Task: estimate the GFN1-xTB (tight binding) result for InAl$_{2}$P$_{2}$As (space group #156).
Answer: unit cell volume 138.4 Å³ and number of formula units Z 1